Computed values

CaV2O4 (#14)
functional: r2SCAN+U
net magnetic moment μ: 0.0 μB/atom

TiTaCo4Ag2 (#115)
functional: r2SCAN meta-GGA
remark: doubtful: the cells may be in different spin or electronic states, so their differences needn't come from the stated change
net magnetic moment μ: 0.1 μB/atom

Sc3CdO (Pm-3m)
functional: r2SCAN+rVV10
net magnetic moment μ: 0.0 μB/atom

Sr3TiFe2O9 (#123)
functional: HSE06 hybrid DFT
net magnetic moment μ: 0.5 μB/atom

PrRuSi2 (P21/m)
functional: vdW-DF2
net magnetic moment μ: 0.6 μB/atom

Lu7InW8O32 (C2)
functional: r2SCAN+U
net magnetic moment μ: 0.0 μB/atom

LaHfCoSi (#38)
functional: r2SCAN meta-GGA
net magnetic moment μ: 0.4 μB/atom

Ba2CuMgSb2F14 (#2)
functional: r2SCAN+U
net magnetic moment μ: 0.1 μB/atom

CsMoO3 (P21/m), (110) surface, 8.0 Å film
functional: HSE06 hybrid DFT
net magnetic moment μ: 0.2 μB/atom

MoIrPt2 (#12)
functional: r2SCAN meta-GGA
net magnetic moment μ: 0.0 μB/atom

NiMn2Se5 (#63)
functional: r2SCAN+rVV10
net magnetic moment μ: 0.0 μB/atom

SmAu2Sn (#225)
functional: r2SCAN meta-GGA
remark: 4f moments left out
net magnetic moment μ: 0.0 μB/atom

Y2Mn3FeSi4 (#115)
functional: r2SCAN meta-GGA
net magnetic moment μ: 0.5 μB/atom

MnGe (#191), spins antiparallel between neighbouring (0001) planes
functional: MVS
net magnetic moment μ: 0.0 μB/atom
experimental value: MnGe (B20, P213): saturation moment per atom = 0.95 μB (in a saturating field, 5 K, approximate; field-induced technical saturation above about 13 T, helimagnet, magnetization curves)

Mn3Ni (#139)
functional: r2SCAN meta-GGA
net magnetic moment μ: 0.9 μB/atom

Ni2Mn3Sb(PO4)6 (#1)
functional: r2SCAN+U
net magnetic moment μ: 0.1 μB/atom

MgFePt2 (#123)
functional: GGA-PBEsol
remark: doubtful: it relaxed to a cell whose proportions differ from the given one's by over 8%
net magnetic moment μ: 0.9 μB/atom

Zr7Mn2Ru2AlO2 (Imm2)
functional: r2SCAN meta-GGA
net magnetic moment μ: 0.0 μB/atom

LaPtIn (#189)
functional: r2SCAN meta-GGA
net magnetic moment μ: 0.0 μB/atom

BaCuOsO6 (C2)
functional: r2SCAN meta-GGA
net magnetic moment μ: 0.0 μB/atom

Gd4B3C4 (#10)
functional: r2SCAN meta-GGA
net magnetic moment μ: 0.0 μB/atom

Y4CuBi (#11)
functional: r2SCAN meta-GGA
net magnetic moment μ: 0.3 μB/atom

Mn2O3 (#61)
functional: HSE06 hybrid DFT
remark: in its own antiferromagnetic order
net magnetic moment μ: 0.0 μB/atom

LiMgFeO3 (#44), -0.75% axial strain in the [001] direction
functional: LMBJ
net magnetic moment μ: 0.0 μB/atom

CsRbFeF6 (#119)
functional: r2SCAN+U
net magnetic moment μ: 0.4 μB/atom

Ba6In2N (Fm-3m)
functional: r2SCAN meta-GGA
net magnetic moment μ: 0.3 μB/atom

IrF4 (#43), (100)-plane biaxial strain: +1%, cell clamped out of plane
functional: HSE06 hybrid DFT
net magnetic moment μ: 0.2 μB/atom

Zr4CN3 (Pm-3m)
functional: r2SCAN meta-GGA
net magnetic moment μ: 0.0 μB/atom

Co3RhTe8 (#12)
functional: r2SCAN+rVV10
net magnetic moment μ: 0.0 μB/atom

hexagonal FeGe (#191), +3% (10-10) biaxial strain
functional: r2SCAN meta-GGA
net magnetic moment μ: 1.2 μB/atom
experimental value: unstrained FeGe (B20, P213): saturation moment per atom = 0.5 μB (bulk, field-saturated helimagnet)

K2MnU2Te6 (#12)
functional: r2SCAN+rVV10
net magnetic moment μ: 0.8 μB/atom

Ba4Bi3FeO12 (#229)
functional: r2SCAN+U
net magnetic moment μ: 0.2 μB/atom